## Y2GaSi2 (space group Immm, no. 71)
r²SCAN results
cell volume per atom: 20 Å³ per atom

## Cu5O4 (space group C2/m, no. 12)
r2SCAN+U results
shear modulus: 32 GPa
elastic modulus (E): 89 GPa

## MnCo3Ga4 (space group P4/mmm, no. 123), (001) facet, terminated by a half-occupied layer of Mn over Ga
r²SCAN results
scalar surface stress ½ Tr f (positive if tensile): 1.6 N/m

## Zr2ON2 (space group P1, no. 1)
r2SCAN+SOC results
r2SCAN gap with SOC: 2.05 eV

## La6TeO12 (space group R-3), at 300 K
r²SCAN results
median heat-carrier MFP: 39 nm
median group velocity of heat-carrying phonons: 2.7 km s⁻¹
median τ of heat-carrying phonons: 16 ps

## YMoB4 (space group Pbam, no. 55)
r²SCAN results
single-axis rms displacement u_rms (Y, 298 K): 0.053 Å
single-axis rms displacement u_rms (Mo, 298 K): 0.043 Å
single-axis rms displacement u_rms (B, 298 K): 0.060 Å

## CNAS (Ca3Al3NbSi2O14)
r²SCAN results
elastic compliance sum S11 + S12 at 0 K: 5.52 1/TPa
s13(0 K): -1.81 1/TPa
s33(0 K): 5.45 1/TPa

## Rb3Bi3SnS8 (space group R-3m, no. 166)
r2SCAN+rVV10 results
DOS-weighted average of E − E_VBM over occupied Sn 5s states: -7.59 eV
n(Sn 5p) per atom summed over filled states: 2.0
n(S 3p) per atom summed over filled states: 4.8
DOS-weighted average of E − E_VBM over occupied S 3p states: -1.86 eV

## Bi4Si3O12 (space group I-43d)
r²SCAN results
shear modulus: 56 GPa
elastic modulus (E): 130 GPa

## CdI2-type ZrSe2, at a temperature of 600 K
r2SCAN+rVV10 results
100 × F_cubic/F_harmonic at classical thermal displacements: 26
4ph percentage of the scattering rate of heat-carrying modes: 12
off-diagonal contribution to lattice thermal conductivity in percent: 3

## Li2ZnSi (space group P63/mmc, no. 194)
r²SCAN results
single-crystal elastic constant C11: 158 GPa
single-crystal elastic constant C12: 28.0 GPa
single-crystal elastic constant C13: 6.5 GPa
single-crystal elastic constant C33: 79.3 GPa
single-crystal elastic constant C44: 31.3 GPa

## Y4(Te4O10)(SO4)4 (space group P-1, no. 2)
r²SCAN results
distance to the convex hull: 0.0 meV/atom
cohesive energy (E_coh): 5.03 eV per atom
density: 4.07 g/cm³
formation energy with SOC: -2.096 eV per atom

## V2(PO4)(P2O7) (space group P-1)
HSE results
max. abs. magnetic moment per V atom (within atomic spheres): 1.50 μ_B

## Ni3Pt2Ga2 (space group C2/m)
r²SCAN results
net spin moment μ_S from a spin-orbit calculation: 1.10 μB per formula unit

## AgGa3 (space group R-3m), (10-14) surface
r²SCAN results
specific surface energy: 0.5 J/m^2

## FePd9Sn2 (space group P4/mmm, no. 123)
r²SCAN results
compression modulus: 172 GPa

## NaHoS2(10-14)/BaSnO3(100) junction
r2SCAN+rVV10 results
interface separation energy: 2.07 J/m^2
shortest film–substrate distance: 2.43 Å
dipole-induced potential shift at the interface: 0.810 eV

## ZrSc2Pt3Hg3 (space group Amm2)
rev-vdW-DF2 results
remark: doubtful: it includes the strain energy of another functional's geometry
formation energy from the elements: -0.7 eV per atom

## Fe2AlGe (space group Pm-3m, no. 221)
r²SCAN results
plasma frequency: 3.04 eV
root-mean-square Fermi velocity: 3.37 ×10⁵ m/s
ρ_0 × λ: 19.5 ×10⁻¹⁶ Ω m²
transport spin polarisation: -55 %

## Y2CrS4 (space group Pca21)
r2SCAN shifted to the HSE06 gap results
computed E_onset − E_g: 0.30 eV
photon energy at which the direct absorption coefficient reaches 10 μm⁻¹: 1.89 eV
direct-transition absorption coefficient α(589 nm): 19 per μm
theoretical maximum power conversion efficiency of a 0.5 μm thick solar cell from direct absorption: 25.5 %

## MgGeP2 (space group I-42d, no. 122)
HSE results
computed energy gap: 2.1 eV
experiment: MgGeP2 (sphalerite, F-43m): band gap = 2.0 eV

## Pd2HfGa (space group Fm-3m)
PBE0 results
formation energy from the elements: -0.9 eV per atom

## La21Mn8C12Bi7 (space group Fm-3m, no. 225)
r²SCAN results
unscreened plasma energy of the conduction electrons: 0.75 eV
lowest plasmon excitation energy: 12.50 eV
solar absorptance α_s (opaque): 57 %
visible light transmittance of a 10 nm film: 34 %
mean imaginary dielectric constant ε₂ due to interband transitions at wavelengths of 800 to 2500 nm: 19

## AgHg2AlS4 (space group I-42m, no. 121), silver on the mercury site
r2SCAN with HSE06 band edges results
number of unpaired electrons per defect of charge +2: 1
number of unpaired electrons per defect of charge +1: 0.00
number of unpaired electrons per defect of charge -1: 0.00